DFT results

Task: estimate the r2SCAN result for Sn-119 Mossbauer data on CaPdSn2 (P21/m).
Answer: mean isomer shift δ with respect to CaSnO3 or SnO2 1.89 mm/s

Q: What does r2SCAN+rVV10 give for Sn-119 Mossbauer data on ordered Sn3AsTe1.5S0.5 (C2/m)?
A: The mean isomer shift δ with respect to CaSnO3 or SnO2 is 3.15 mm/s.

Task: estimate the r2SCAN result for Sn-119 Mossbauer data on Sr2ScIr4Sn3 (P-4m2).
Answer: mean isomer shift δ with respect to CaSnO3 or SnO2 1.54 mm/s

Q: What does r2SCAN give for the 119Sn Mössbauer spectrum of La2Pt4AuSn3 (P-4m2)?
A: The mean isomer shift δ with respect to CaSnO3 or SnO2 is 1.61 mm/s.